Computed values

[PET-OMat-S (machine-learned potential)] InSc2YN4 (I-4m2, tetragonal): cell volume V = 204.2 Å³, number of formula units Z = 2, volume per atom = 12.76 Å³